DFT results

- HfZrSiO₆ (P3m1): SevenNet-0 (machine-learned potential) unit cell volume 91.04 Å³, number of formula units Z 1, volume per atom 10.12 Å³
- Ag₄SeS (P2₁): HSE06+D3 volume of the unit cell 221.3 Å³, number of formula units Z 2, volume per atom 18.44 Å³
- AgRhS2 (R-3m): r²SCAN volume of the conventional unit cell (hexagonal axes) 231.9 Å³, number of formula units Z 3
- TaNi₄IrCuTe₂ (C2/m): r²SCAN cell volume V 565.9 Å³, number of formula units Z 4, volume per atom 15.72 Å³
- Hf₂Nb₂Al₃ (P6/mmm): r²SCAN volume of the conventional unit cell 124.5 Å³, number of formula units Z 1
- Cs2TiF6 (Fm-3m): HSE unit cell volume 775.8 Å³, number of atoms in the cell 36, volume per atom 21.55 Å³
- RhCo (R-3m): GGA-PBEsol cell volume V (hexagonal axes) 72.84 Å³, number of formula units Z 3, volume per atom 12.14 Å³
- FrLiS (Cmcm): GGA-PBEsol conventional cell volume 418.7 Å³, number of atoms in the cell 12